DFT results

Within r²SCAN+rVV10 shifted to the HSE06 gap, Ag3Er2CsTe5 (space group Cmcm, #63) is found to have a n∞ of 2.87, an ε∞ of 8.24, an index of refraction n for 589 nm light of 3.45, a long-wavelength Δn of 0.143, an optical birefringence at 589 nm of 0.210 and a direct absorption onset at α = 1 μm⁻¹ of 2.12 eV.

Within r²SCAN+U+rVV10 shifted to the HSE06 gap, MoBaCl6 (space group R-3, #148) is found to have a n∞ of 2.01, an ε∞ of 4.05, an index of refraction n for 589 nm light of 2.14, a long-wavelength Δn of 0.003, an optical birefringence at 589 nm of 0.171 and a direct absorption onset at α = 1 μm⁻¹ of 1.61 eV.

AcNaPo2 (space group R-3m, #166) was studied in r²SCAN+rVV10 shifted to the HSE06 gap, where its n∞ equals 2.73, its ε∞ equals 7.43, its index of refraction n for 589 nm light equals 3.24, its long-wavelength Δn equals 0.113, its optical birefringence at 589 nm equals 0.193 and its direct absorption onset at α = 1 μm⁻¹ equals 2.39 eV.

Within r²SCAN+rVV10 shifted to the HSE06 gap, ScAlSe3 (space group Pnma) is found to have a n∞ of 2.46, an ε∞ of 6.04, an index of refraction n for 589 nm light of 2.65, a long-wavelength Δn of 0.099, an optical birefringence at 589 nm of 0.160 and a direct absorption onset at α = 1 μm⁻¹ of 2.88 eV.

CsGeH3 (space group Pnma, #62) was studied in r²SCAN shifted to the HSE06 gap, where its n∞ equals 1.83, its ε∞ equals 3.36, its index of refraction n for 589 nm light equals 1.91, its long-wavelength Δn equals 0.023, its optical birefringence at 589 nm equals 0.025 and its Abbe value equals 14.

Within r²SCAN+U shifted to the HSE06 gap, Rb2Co(SO4)2·6H2O (space group P2_1/c, #14) is found to have a n∞ of 1.51, an ε∞ of 2.28, an index of refraction n for 589 nm light of 1.52, a long-wavelength Δn of 0.012, an optical birefringence at 589 nm of 0.012 and an Abbe value of 80. As measured, it has a refractive index of 1.4951 (single crystal, at 431 nm, least principal value) and a size of the birefringence of 0.0155 (monoclinic Tutton's salt, single crystal, at 589 nm).

YErCl3 (space group C2/m, #12) was studied in r²SCAN+rVV10 shifted to the HSE06 gap, where its n∞ equals 2.69, its ε∞ equals 7.24, its index of refraction n for 589 nm light equals 2.23, its long-wavelength Δn equals 0.146, its optical birefringence at 589 nm equals 0.952 and its direct absorption onset at α = 1 μm⁻¹ equals 1.38 eV.

GaMgON (space group Pca2_1, #29) was studied in r²SCAN shifted to the HSE06 gap, where its n∞ equals 1.95, its ε∞ equals 3.81, its index of refraction n for 589 nm light equals 2.00, its long-wavelength Δn equals 0.050, its optical birefringence at 589 nm equals 0.061 and its Abbe value equals 25.

Within r²SCAN+rVV10 shifted to the HSE06 gap, GdTl9Te6 (space group I4/m, #87) is found to have a n∞ of 3.94, an ε∞ of 15.5, an index of refraction n for 589 nm light of 5.23, a long-wavelength Δn of 0.057, an optical birefringence at 589 nm of 0.279 and a direct absorption onset at α = 1 μm⁻¹ of 1.41 eV.

C9H10BF3N3P (space group P2_1, #4) was studied in r²SCAN+rVV10 shifted to the HSE06 gap, where its n∞ equals 1.73, its ε∞ equals 3.00, its index of refraction n for 589 nm light equals 1.78, its long-wavelength Δn equals 0.216, its optical birefringence at 589 nm equals 0.244 and its Abbe value equals 23.

Within r²SCAN+rVV10 shifted to the HSE06 gap, CsMgI3 (cesium magnesium triiodide) (space group P6_3/mmc, #194) is found to have a n∞ of 1.93, an ε∞ of 3.74, an index of refraction n for 589 nm light of 1.99, a long-wavelength Δn of 0.002, an optical birefringence at 589 nm of 0.004 and an Abbe value of 25.

Li4V2OF7 (space group Cm) was studied in r²SCAN+U shifted to the HSE06 gap, where its n∞ equals 1.86, its ε∞ equals 3.48, its long-wavelength Δn equals 0.898, its optical birefringence at 589 nm equals 1.181 and its direct absorption onset at α = 1 μm⁻¹ equals 1.36 eV.

CrInMnS4 (space group Imma, #74) was studied in r²SCAN shifted to the HSE06 gap, where its n∞ equals 2.64, its ε∞ equals 6.98, its index of refraction n for 589 nm light equals 2.91, its long-wavelength Δn equals 0.027, its optical birefringence at 589 nm equals 0.089 and its direct absorption onset at α = 1 μm⁻¹ equals 2.39 eV.

TlYS2O8 (space group P-3m1, #164) was studied in r²SCAN shifted to the HSE06 gap, where its n∞ equals 1.62, its ε∞ equals 2.63, its index of refraction n for 589 nm light equals 1.64, its long-wavelength Δn equals 0.020, its optical birefringence at 589 nm equals 0.020 and its Abbe value equals 54.

Within r²SCAN shifted to the HSE06 gap, SrTiP2O8 (space group C2/c, #15) is found to have a n∞ of 1.78, an ε∞ of 3.18, an index of refraction n for 589 nm light of 1.82, a long-wavelength Δn of 0.066, an optical birefringence at 589 nm of 0.079 and an Abbe value of 28.

C7H4CdN4O3 (space group P21/c) was studied in r²SCAN+rVV10 shifted to the HSE06 gap, where its n∞ equals 1.82, its ε∞ equals 3.30, its index of refraction n for 589 nm light equals 1.87, its long-wavelength Δn equals 0.387, its optical birefringence at 589 nm equals 0.437 and its Abbe value equals 23.

Within r²SCAN+U+rVV10 shifted to the HSE06 gap, MnLiBr4 (space group P-1, #2) is found to have a n∞ of 2.29, an ε∞ of 5.22, an index of refraction n for 589 nm light of 2.35, a long-wavelength Δn of 0.518, an optical birefringence at 589 nm of 1.282 and a direct absorption onset at α = 1 μm⁻¹ of 1.64 eV.

CoCaNa2Cl6 (space group R3, #146) was studied in r²SCAN+U shifted to the HSE06 gap, where its n∞ equals 1.68, its ε∞ equals 2.82, its index of refraction n for 589 nm light equals 1.70, its long-wavelength Δn equals 0.001, its optical birefringence at 589 nm equals 0.001 and its Abbe value equals 41.

Y2LaK3Se6 (space group C2/m, #12) was studied in r²SCAN+rVV10 shifted to the HSE06 gap, where its n∞ equals 2.25, its ε∞ equals 5.08, its index of refraction n for 589 nm light equals 2.39, its long-wavelength Δn equals 0.119, its optical birefringence at 589 nm equals 0.161 and its Abbe value equals 11.

Within r²SCAN shifted to the HSE06 gap with spin–orbit coupling, In2AgSbTe2 (space group Cmc2_1, #36) is found to have a n∞ of 3.61, an ε∞ of 13.0, an index of refraction n for 589 nm light of 3.42, a long-wavelength Δn of 0.526, an optical birefringence at 589 nm of 0.750 and a direct absorption onset at α = 1 μm⁻¹ of 0.46 eV.

Within r²SCAN shifted to the HSE06 gap, U3CdRb4O12 (space group Im-3m, #229) is found to have a n∞ of 2.02, an ε∞ of 4.06, an index of refraction n for 589 nm light of 2.07, an Abbe value of 24, a direct absorption onset at α = 1 μm⁻¹ of 4.26 eV and a calculated optical absorption onset relative to Eg of 0.45 eV.

Within r²SCAN+rVV10 shifted to the HSE06 gap, C21H15NS (space group P-1, #2) is found to have a n∞ of 1.96, an ε∞ of 3.83, an index of refraction n for 589 nm light of 2.09, a long-wavelength Δn of 0.477, an optical birefringence at 589 nm of 0.662 and an Abbe value of 7.0.

FePO4·H2O (space group C2/c, #15) was studied in r²SCAN+U shifted to the HSE06 gap, where its n∞ equals 1.78, its ε∞ equals 3.17, its index of refraction n for 589 nm light equals 1.83, its long-wavelength Δn equals 0.198, its optical birefringence at 589 nm equals 0.237 and its Abbe value equals 18.

Within r²SCAN+rVV10 shifted to the HSE06 gap, PdSe6Cl2 (space group P2_1/c, #14) is found to have a n∞ of 2.68, an ε∞ of 7.20, an index of refraction n for 589 nm light of 3.12, a long-wavelength Δn of 0.680, an optical birefringence at 589 nm of 0.962 and a direct absorption onset at α = 1 μm⁻¹ of 2.08 eV.